DFT results

MgCa$_{2}$P$_{2}$ (Cmc2$_{1}$, No. 36), T = 300 K
functional: r²SCAN
wavenumber below which modes carry 50% of the heat in a polycrystal with 100 nm grains: 82 cm^-1
wavenumber below which modes carry 90% of the heat in a polycrystal with 100 nm grains: 218 cm^-1

BaZn$_{3}$B$_{2}$O$_{6}$F$_{2}$ (P-3, No. 147), T = 300 K
functional: r²SCAN
wavenumber below which modes carry 50% of the heat in a polycrystal with 100 nm grains: 61 cm^-1
wavenumber below which modes carry 90% of the heat in a polycrystal with 100 nm grains: 225 cm^-1

PdCoY$_{2}$O$_{6}$ (P2$_{1}$/c, No. 14), T = 600 K
functional: r2SCAN+U
wavenumber below which modes carry 50% of the heat in a polycrystal with 100 nm grains: 79 cm^-1
wavenumber below which modes carry 90% of the heat in a polycrystal with 100 nm grains: 261 cm^-1

AuSbO4 (Cc), at 600 K
functional: r²SCAN
wavenumber below which modes carry 50% of the heat in a polycrystal with 100 nm grains: 72 cm^-1
wavenumber below which modes carry 90% of the heat in a polycrystal with 100 nm grains: 178 cm^-1

Gd5As2O10I (C2/m), at 300 K
functional: r²SCAN
wavenumber below which modes carry 50% of the heat in a polycrystal with 100 nm grains: 66 cm^-1
wavenumber below which modes carry 90% of the heat in a polycrystal with 100 nm grains: 362 cm^-1

SnZrSeS$_{3}$ (Pmn2$_{1}$, No. 31), T = 300 K
functional: r2SCAN+rVV10
wavenumber below which modes carry 50% of the heat in a polycrystal with 100 nm grains: 53 cm^-1
wavenumber below which modes carry 90% of the heat in a polycrystal with 100 nm grains: 107 cm^-1

europium thioaluminate (Cccm, No. 66), T = 300 K
functional: r²SCAN
wavenumber below which modes carry 50% of the heat in a polycrystal with 100 nm grains: 131 cm^-1
wavenumber below which modes carry 90% of the heat in a polycrystal with 100 nm grains: 280 cm^-1

KMnF4 (P21/c), at 300 K
functional: r2SCAN+U
wavenumber below which modes carry 50% of the heat in a polycrystal with 100 nm grains: 65 cm^-1
wavenumber below which modes carry 90% of the heat in a polycrystal with 100 nm grains: 530 cm^-1

Mg2Ga2SeS4 (P-3m1), at 600 K
functional: r2SCAN+rVV10
wavenumber below which modes carry 50% of the heat in a polycrystal with 100 nm grains: 83 cm^-1
wavenumber below which modes carry 90% of the heat in a polycrystal with 100 nm grains: 133 cm^-1

potassium cuprate(III) (Cmcm, No. 63), T = 300 K
functional: r²SCAN
wavenumber below which modes carry 50% of the heat in a polycrystal with 100 nm grains: 158 cm^-1
wavenumber below which modes carry 90% of the heat in a polycrystal with 100 nm grains: 346 cm^-1

FeSrTeO$_{6}$ (C2, No. 5), T = 300 K
functional: r2SCAN+U
wavenumber below which modes carry 50% of the heat in a polycrystal with 100 nm grains: 78 cm^-1
wavenumber below which modes carry 90% of the heat in a polycrystal with 100 nm grains: 293 cm^-1

PrTaO4 (P21/c), at 600 K
functional: r²SCAN
wavenumber below which modes carry 50% of the heat in a polycrystal with 100 nm grains: 78 cm^-1
wavenumber below which modes carry 90% of the heat in a polycrystal with 100 nm grains: 400 cm^-1

Ba1 H4 Pt1 (#71), at 300 K
functional: r²SCAN
wavenumber below which modes carry 50% of the heat in a polycrystal with 100 nm grains: 56 cm^-1
wavenumber below which modes carry 90% of the heat in a polycrystal with 100 nm grains: 94 cm^-1

scandium sesquitelluride (R-3, No. 148), T = 600 K
functional: r2SCAN+rVV10
wavenumber below which modes carry 50% of the heat in a polycrystal with 100 nm grains: 45 cm^-1
wavenumber below which modes carry 90% of the heat in a polycrystal with 100 nm grains: 96 cm^-1

CrAlGa$_{2}$S$_{6}$ (C2/c, No. 15), T = 600 K
functional: r²SCAN
wavenumber below which modes carry 50% of the heat in a polycrystal with 100 nm grains: 58 cm^-1
wavenumber below which modes carry 90% of the heat in a polycrystal with 100 nm grains: 153 cm^-1

DySCl (P21/c), at 300 K
functional: r²SCAN
wavenumber below which modes carry 50% of the heat in a polycrystal with 100 nm grains: 58 cm^-1
wavenumber below which modes carry 90% of the heat in a polycrystal with 100 nm grains: 230 cm^-1

Zn2SnSiAs4 (I-4), at 600 K
functional: r²SCAN
wavenumber below which modes carry 50% of the heat in a polycrystal with 100 nm grains: 57 cm^-1
wavenumber below which modes carry 90% of the heat in a polycrystal with 100 nm grains: 126 cm^-1

TiYO$_{3}$ (Cc, No. 9), T = 300 K
functional: r2SCAN+U
wavenumber below which modes carry 50% of the heat in a polycrystal with 100 nm grains: 78 cm^-1
wavenumber below which modes carry 90% of the heat in a polycrystal with 100 nm grains: 191 cm^-1

NiCu$_{2}$O$_{4}$ (C2/c, No. 15), T = 300 K
functional: r2SCAN+U
wavenumber below which modes carry 50% of the heat in a polycrystal with 100 nm grains: 89 cm^-1
wavenumber below which modes carry 90% of the heat in a polycrystal with 100 nm grains: 240 cm^-1

palladium(IV) oxide (R-3m, No. 166), T = 600 K
functional: r2SCAN+rVV10
wavenumber below which modes carry 50% of the heat in a polycrystal with 100 nm grains: 160 cm^-1
wavenumber below which modes carry 90% of the heat in a polycrystal with 100 nm grains: 291 cm^-1

Al$_{2}$HgTe$_{4}$ (I-4, No. 82), T = 300 K
functional: r2SCAN+rVV10
wavenumber below which modes carry 50% of the heat in a polycrystal with 100 nm grains: 30 cm^-1
wavenumber below which modes carry 90% of the heat in a polycrystal with 100 nm grains: 93 cm^-1

Sr2ScGaSe5 (Cmc21), at 600 K
functional: r2SCAN+rVV10
wavenumber below which modes carry 50% of the heat in a polycrystal with 100 nm grains: 50 cm^-1
wavenumber below which modes carry 90% of the heat in a polycrystal with 100 nm grains: 133 cm^-1

magnesium gallium selenide (R-3m, No. 166), T = 600 K
functional: r2SCAN+rVV10
wavenumber below which modes carry 50% of the heat in a polycrystal with 100 nm grains: 63 cm^-1
wavenumber below which modes carry 90% of the heat in a polycrystal with 100 nm grains: 107 cm^-1

Be$_{3}$Cd$_{4}$Si$_{3}$O$_{12}$S (P-43n, No. 218), T = 600 K
functional: r²SCAN
wavenumber below which modes carry 50% of the heat in a polycrystal with 100 nm grains: 51 cm^-1
wavenumber below which modes carry 90% of the heat in a polycrystal with 100 nm grains: 327 cm^-1

Sn$_{2}$Ca$_{5}$P$_{6}$ (Pbam, No. 55), T = 600 K
functional: r²SCAN
wavenumber below which modes carry 50% of the heat in a polycrystal with 100 nm grains: 58 cm^-1
wavenumber below which modes carry 90% of the heat in a polycrystal with 100 nm grains: 154 cm^-1

BiZnCa$_{2}$As (P2$_{1}$/m, No. 11), T = 300 K
functional: r2SCAN+rVV10
wavenumber below which modes carry 50% of the heat in a polycrystal with 100 nm grains: 40 cm^-1
wavenumber below which modes carry 90% of the heat in a polycrystal with 100 nm grains: 112 cm^-1

PtPdBaO$_{6}$ (P312, No. 149), T = 300 K
functional: r²SCAN
wavenumber below which modes carry 50% of the heat in a polycrystal with 100 nm grains: 71 cm^-1
wavenumber below which modes carry 90% of the heat in a polycrystal with 100 nm grains: 241 cm^-1

Cu2GaAlSe4 (I-42m), at 600 K
functional: r²SCAN
wavenumber below which modes carry 50% of the heat in a polycrystal with 100 nm grains: 47 cm^-1
wavenumber below which modes carry 90% of the heat in a polycrystal with 100 nm grains: 98 cm^-1

PaLaN$_{2}$Te (I4mm, No. 107), T = 300 K
functional: r²SCAN
wavenumber below which modes carry 50% of the heat in a polycrystal with 100 nm grains: 85 cm^-1
wavenumber below which modes carry 90% of the heat in a polycrystal with 100 nm grains: 418 cm^-1

Ta$_{2}$Mg$_{3}$O$_{8}$ (C2/c, No. 15), T = 300 K
functional: r²SCAN
wavenumber below which modes carry 50% of the heat in a polycrystal with 100 nm grains: 63 cm^-1
wavenumber below which modes carry 90% of the heat in a polycrystal with 100 nm grains: 278 cm^-1

La$_{3}$BO$_{3}$N$_{2}$ (Pnma, No. 62), T = 600 K
functional: r²SCAN
wavenumber below which modes carry 50% of the heat in a polycrystal with 100 nm grains: 66 cm^-1
wavenumber below which modes carry 90% of the heat in a polycrystal with 100 nm grains: 352 cm^-1

aluminium trifluoride (Im-3, No. 204), T = 600 K
functional: r²SCAN
wavenumber below which modes carry 50% of the heat in a polycrystal with 100 nm grains: 204 cm^-1
wavenumber below which modes carry 90% of the heat in a polycrystal with 100 nm grains: 491 cm^-1